Formula  Space group  Case  Method  Remark  Result
K$_{2}$SmPuTe$_{4}$  P2/m, no. 10  -  r2SCAN+rVV10  4f levels left out  hull distance 0.0 meV/atom; ρ 5.62 g/cm³; μ$_{net}$ without 4f moments 0.00 μB per formula unit
SrMn$_{3}$(PO$_{4}$)$_{3}$  Imma, no. 74  -  r2SCAN+U  -  CBM effective mass 1.30 m0
Mg$_{3}$MnO$_{4}$  Cmmm, no. 65  -  mTASK  -  total magnetic moment per atom 0.00 μ_B/atom
sodium gadolinium sulfide  R-3m, no. 166  -  DFT (r2SCAN)  -  largest magnetic moment from the spin density integrated over an atomic sphere 6.97 μ_B
Ca$_{3}$AgGa$_{2}$  P4/mmm, no. 123  -  DFT (r2SCAN)  -  enthalpy of formation -0.42 eV per atom
Bi$_{6}$S$_{4}$Se$_{2}$Te$_{3}$  Cm, no. 8  -  rev-vdW-DF2  -  calculated minimum direct energy gap 0.402 eV
RuPt  P4/mmm, no. 123  +2.25% [100]/[001] shear strain  GAM  -  wavenumber of the lowest-lying optical phonon at the Brillouin zone centre (negative if imaginary) 166.8 1/cm
WP$_{4}$  C2/c, no. 15  -  hybrid DFT (HSE06)  -  calculated VBM–CBM gap 0.00 eV
CsCuC$_{2}$  P4$_{2}$/mmc, no. 131  -  DFT (r2SCAN)  -  elastic stiffness constant C$_{11}$ 149 GPa; elastic stiffness constant C$_{12}$ 4.1 GPa; elastic stiffness constant C$_{13}$ 8.6 GPa; elastic stiffness constant C$_{33}$ 21.1 GPa; elastic stiffness constant C$_{44}$ 2.3 GPa; elastic stiffness constant C$_{66}$ 1.2 GPa
TlIn5S8  Cm  -  DFT (r2SCAN)  -  enthalpy of formation -0.75 eV per atom
In0.6875Ga0.3125P/InP on InP(001)  -  -  HSE06 + spin-orbit coupling  -  conduction band offset E$_{c}$(second layer) − E$_{c}$(first layer) -0.075 eV; valence band offset E$_{v}$(first layer) − E$_{v}$(second layer) 0.130 eV; calculated energy gap of the first layer 1.329 eV; calculated energy gap of the second layer 1.384 eV
Ba2Cu4Te4O11Cl4  P-1  -  r2SCAN shifted to the HSE06 gap  -  calculated absorption onset relative to the band gap 0.06 eV; direct absorption edge (α = 10 μm⁻¹) 4.06 eV; direct contribution to the absorption coefficient at 589 nm 0.00 per μm; ideal solar cell efficiency η (thickness L = 0.5 μm, direct absorption) 8.0 %